| compound | space group | functional | radius of the exciton by the Wannier-Mott model [Å] | binding energy of the exciton by the Wannier-Mott model [eV] |
|---|---|---|---|---|
| LiGaPo2 | I-42d | the Wannier-Mott model (on r2SCAN's masses and permittivity) | 54.5 | 0.016 |
| Sn2SeCl2 | P-3m1 | the Wannier-Mott model (on r2SCAN's masses and permittivity) | 16.4 | 0.058 |